formula & space group & method & result \\
\hline
RbBiO₂ & C2/c, No. 15 & MACE-MPA-0 (machine-learned potential) & unit-cell volume (16 atoms) 372.6 Å³ \\
Cs₂O (cesium oxide) & Pnnm, No. 58 & DFT (r2SCAN) & unit cell volume (6 atoms) 196.9 Å³ \\
La₄CoZnO₈ & Cmmm, No. 65 & PBE+U & volume of the unit cell 391.7 Å³; number of atoms in the cell 28 \\
RhIrGa₂ & Fm3̄m, No. 225 & DFT (r2SCAN) & conventional cell volume 219.4 Å³; number of formula units Z 4 \\
W₄AuSnC₂ & P6̄m2, No. 187 & hybrid DFT (HSE06) & volume of the unit cell 113.9 Å³; number of atoms in the cell 8 \\
K₂MnSe₂S & P1̄, No. 2 & r²SCAN+rVV10 & cell volume 341.2 Å³; number of atoms in the cell 12; volume per atom 28.43 Å³ \\
cubic perovskite lead hafnate & - & hybrid DFT (HSE06) & cell volume V (Z = 1) 69.67 Å³ \\
YAu2Zn & Fm-3m & DFT (r2SCAN) & conventional cell volume 311.7 Å³; number of formula units Z 4 \\
RuAs₄ & P2₁/c, No. 14 & PET-MAD-S 1.6 (machine-learned potential) & unit cell volume 189.2 Å³; number of formula units Z 2 \\
Ag2CuAsTe4 & I-4 & DFT (r2SCAN) & cell volume (16 atoms) 475.4 Å³; volume per atom 29.71 Å³ \\
zinc-blende ZnSe & F4̄3m, No. 216 & OFR2 & unit cell volume 178.5 Å³; number of formula units Z 4 \\
Ca₃Ni₃Au₂ & R3̄m, No. 166 & DFT (r2SCAN) & conventional cell volume (hexagonal axes, Z = 3) 453.4 Å³ \\